Simulation summary

r²SCAN+rVV10 predicts that triclinic C8H12BrNO3 (P1) has a bulk modulus of 12 GPa.
r²SCAN gives Mn4Co4Rh4SnSb3 (Cmmm) a bulk modulus of 175 GPa.
r²SCAN gives tetragonal MgPtTeO6 (P42nm) a bulk modulus of 199 GPa.
r²SCAN+rVV10 predicts that orthorhombic C13H14Cl2CoN2 (Imm2) has a bulk modulus of 16 GPa.
r²SCAN gives Ca2Cu5Zn4 (Fmmm) a bulk modulus of 79 GPa.
r²SCAN predicts that cubic Re-Pt-Be compound RePtBe4 (F-43m) has a bulk modulus of 219 GPa.
r²SCAN gives hexagonal Ti5Si3B (P63/mcm) a bulk modulus of 160 GPa.
GGA-PBEsol predicts that tetragonal Cr-Pt-Zn compound CrPt4Zn (P4/mmm) (remark: not the ground state) has a bulk modulus of 257 GPa.
HSE predicts that orthorhombic tungsten manganese silicide (WMn2Si) (Cmmm) has a bulk modulus of 299 GPa.
r²SCAN gives cubic Mg-Co-Ru-Sn compound MgCoRuSn (F-43m) a bulk modulus of 136 GPa.
r²SCAN+rVV10 predicts that triclinic scandium selenide (ScSe2) (P-1) has a bulk modulus of 33 GPa.
r²SCAN predicts that Cs2CuCl4 (Pnma) has a bulk modulus of 14 GPa. Experiment gives Cs2CuCl4 (Pnma) a bulk modulus of 15 GPa.
r²SCAN gives tetragonal Ca-Pd-In-Sn compound Ca2Pd4InSn3 (P-4m2) a bulk modulus of 84 GPa.
r²SCAN+rVV10 predicts that tetragonal ZnCN2 (I-4m2) has a bulk modulus of 94 GPa.
r²SCAN gives tetragonal Ni-Al compound NiAl5 (I4/mcm) a bulk modulus of 104 GPa.
r²SCAN predicts that orthorhombic LaBO3 (Cmcm) has a bulk modulus of 148 GPa.
r²SCAN gives monoclinic calcium ruthenium silicide (Ca2RuSi2) (C2/m) a bulk modulus of 65 GPa.
r²SCAN predicts that cubic La-Ag-In compound La2AgIn (Fm-3m) has a bulk modulus of 50 GPa.
r²SCAN predicts that monoclinic Y6As2PSe3 (C2/m) has a bulk modulus of 82 GPa.
r²SCAN predicts that tetragonal Mn-Pt compound Mn2Pt (I41/amd) has a bulk modulus of 140 GPa.
r²SCAN predicts that Cs4Pb3Sn (P-43n) has a bulk modulus of 10 GPa.
r²SCAN+rVV10 gives monoclinic barium bismuth iodide (Ba5BiI5) (C2/m) a bulk modulus of 20 GPa.
r²SCAN predicts that rhombohedral lithium iron titanium oxide (LiFeTi2O6) (R3) (remark: not the ground state) has a bulk modulus of 163 GPa.
r²SCAN+rVV10 gives C3H5CuIN3S (P21/c) a bulk modulus of 15 GPa.
r²SCAN predicts that tetragonal Sr-Pt-Ag compound Sr5Pt2Ag (I4/mcm) has a bulk modulus of 32 GPa.
r²SCAN0 gives delafossite PdCrO2 a bulk modulus of 205 GPa.
GGA-PBEsol predicts that Cu4SnSiS6 (Cm) has a bulk modulus of 84 GPa.
SevenNet-l3i5 (machine-learned potential) gives orthorhombic ordered Ba0.5Sr0.5AuP (Pmm2) (m/n superlattice, m = 2, n = 2) a bulk modulus of 53 GPa.
r²SCAN predicts that monoclinic MnAsSe (P21/c) has a bulk modulus of 68 GPa.
r²SCAN+U gives monoclinic yttrium manganese oxide (YMnO3) (P21/m) a bulk modulus of 126 GPa.
PET-OMAD-S (machine-learned potential) predicts that rhombohedral indium gallium aluminum phosphide (InGa3Al3P7) (R3m) has a bulk modulus of 78 GPa.
r²SCAN predicts that Mn3Cr3Fe5Si5 (R3m) (remark: doubtful) has a bulk modulus of 151 GPa.